- SrV3(BO3)4 (#1): r2SCAN+U unit cell volume 202.6 Å³, number of formula units Z 1
- Mg3InGa3 (#12): DFT-r2SCAN unit cell volume 591.1 Å³, number of formula units Z 4
- Sc4As3S (#65): DFT-r2SCAN unit cell volume (Z = 2) 317.2 Å³
- As2Se3 (#12): PET-OMAD-S+D3(BJ) (machine-learned potential) unit cell volume (Z = 4) 425.4 Å³